Calculated properties

| Crystal | Theory | Cell volume (Z = 4) [Å³] |
|---|---|---|
| chalcopyrite ZnSnN2 | r²SCAN+rVV10 | 214.4 |